Computed values

Q: What does r²SCAN give for Ir$_{2}$NiSc [P4/mmm, no. 123]?
A: The Drude plasma frequency is 5.98 eV, the √⟨v_F²⟩ is 5.08 ×10⁵ m/s, the ρλ is 7.48 ×10⁻¹⁶ Ω m², the minimum plasma frequency is 5.08 eV, the Drude plasma energy (maximum over directions) is 6.39 eV and the product of bulk resistivity and mean free path (ρ$_{0λ}$) along the optimal axis is 6.67 ×10⁻¹⁶ Ω m².

Task: estimate the r2SCAN+U+rVV10 result for MnCu$_{2}$Cs$_{3}$Cl$_{9}$ [P$\bar{3}$m1, no. 164].
Answer: Drude plasma frequency 1.86 eV, √⟨v_F²⟩ 4.49 ×10⁵ m/s, ρλ 64.9 ×10⁻¹⁶ Ω m² and current spin polarization 100 %

Task: estimate the r²SCAN result for AlAuY$_{2}$ [Amm2, no. 38].
Answer: Drude plasma frequency 3.21 eV, √⟨v_F²⟩ 3.77 ×10⁵ m/s, ρλ 18.8 ×10⁻¹⁶ Ω m², minimum plasma frequency 2.14 eV, Drude plasma energy (maximum over directions) 4.54 eV and product of bulk resistivity and mean free path (ρ$_{0λ}$) along the optimal axis 10.3 ×10⁻¹⁶ Ω m²

Q: What does r²SCAN give for PtAgAu4 [Cmmm]?
A: The Drude plasma frequency is 6.56 eV, the √⟨v_F²⟩ is 10.2 ×10⁵ m/s, the ρλ is 12.2 ×10⁻¹⁶ Ω m², the minimum plasma frequency is 6.11 eV, the Drude plasma energy (maximum over directions) is 6.79 eV and the product of bulk resistivity and mean free path (ρ$_{0λ}$) along the optimal axis is 11.3 ×10⁻¹⁶ Ω m².